Calculated properties

1. ordered PdPtSi0.5Ge0.5 in Imma, #74: DFT-LDA density of states within about 0.4 eV of the Fermi level 0.208 states/eV per atom
2. WMoV3 in Cmcm, #63: HSEsol density of states within about 0.4 eV of the Fermi level 0.800 states/eV per atom, energy of mixing from V3W2 and V3Mo2 in the I4/mmm structure 3.013 meV/atom
3. FeCrB8 in P2/m, #10: SOGGA density of states within about 0.4 eV of the Fermi level 0.267 states/eV per atom, energy of mixing from FeB4 and CrB4 in the Pnnm structure -3.264 meV/atom
4. ordered Sr2.5Ca0.5Ag2Hg in C2/m, #12, on the lattice of Sr5CaAg4Zn2: r2SCAN+SOC density of states within about 0.4 eV of the Fermi level 0.668 states/eV per atom
5. In2Se in P-3m1: HSE (remark: doubtful) density of states within about 0.4 eV of the Fermi level 0.219 states/eV per atom
6. Al4AgPt3Sr2 in P-4m2, #115, La_Sr, 1 in 8: r²SCAN density of states within about 0.4 eV of the Fermi level 0.532 states/eV per atom
7. NiCoCr6Nb2Zr2 in P2/m, #10, on the lattice of Ta2Nb2Cr6CoNi: HSEsol density of states within about 0.4 eV of the Fermi level 0.777 states/eV per atom
8. Sn2PdAg3Zr2 in Pn-3m, #224: mBEEF density of states within about 0.4 eV of the Fermi level 0.420 states/eV per atom
9. AlZnMg6 in P-6m2, #187, Hg_Al, 1 in 6: HSE03 density of states within about 0.4 eV of the Fermi level 0.323 states/eV per atom
10. Sn2Ba2S5O in I4/mmm, #139: AM05 (remark: doubtful) density of states within about 0.4 eV of the Fermi level 0.427 states/eV per atom
11. ordered TaW1.5Mo0.5N3 in P3m1, #156, V_N[0] (next to 4 W), 48-atom cell: r²SCAN density of states within about 0.4 eV of the Fermi level 0.532 states/eV per atom
12. PtPd2Au in C2/m, Ag substituting for Au, 1 in 9: GGA-PBEsol density of states within about 0.4 eV of the Fermi level 1.261 states/eV per atom
13. Sc2AuAl3 in R-3m, In substituting for Au, 1 in 8: HSE density of states within about 0.4 eV of the Fermi level 0.542 states/eV per atom
14. BiFeO4 in I41/a, #88, at 3 GPa: HSE (remark: doubtful: the run may have ended in a false, metastable or unconverged electronic or spin state) density of states within about 0.4 eV of the Fermi level 0.100 states/eV per atom, spin polarisation near the Fermi level -38.06 %, largest spin moment on one atom 3.087 μB
15. In4LiCo2Ti4 in P2/m, #10: BEEF-vdW density of states within about 0.4 eV of the Fermi level 0.760 states/eV per atom
16. In2Pd3S2 in R-3m, #166, V_In[0] (6-fold site), 28-atom cell: MS-B86bl density of states within about 0.4 eV of the Fermi level 0.413 states/eV per atom
17. La4As3Se in P2/c, #13, As_Se[0], 32-atom cell: GGA-PBEsol density of states within about 0.4 eV of the Fermi level 0.252 states/eV per atom
18. SrCaPt8B2 in P-31m, neutral Pt vacancy (13-fold site), 36-atom cell: HSEsol density of states within about 0.4 eV of the Fermi level 0.327 states/eV per atom
19. orthorhombic FeB4, C_B (6-fold site), 1 in 32: r²SCAN density of states within about 0.4 eV of the Fermi level 0.227 states/eV per atom
20. Ti5Nb3C8 in R3m, #160: r2SCAN+rVV10 density of states within about 0.4 eV of the Fermi level 0.252 states/eV per atom
21. NiYSi in I41md, #109, Cu_Ni, 1 in 10: GGA-PBEsol density of states within about 0.4 eV of the Fermi level 0.707 states/eV per atom
22. Zn4Ag4Au5 in P-1, #2, Ag_Au[0] (next to 3 Ag, 4 Au and 5 Zn), 26-atom cell: vdW-DF3-opt1 (remark: doubtful) density of states within about 0.4 eV of the Fermi level 0.308 states/eV per atom
23. AlTa2C MAX phase, Mo_Ta, 1 in 16: rMS-RPBEl density of states within about 0.4 eV of the Fermi level 0.324 states/eV per atom
24. LaSrTeSe in R3m, #160: r2SCAN+D3(BJ)-ATM density of states within about 0.4 eV of the Fermi level 0.464 states/eV per atom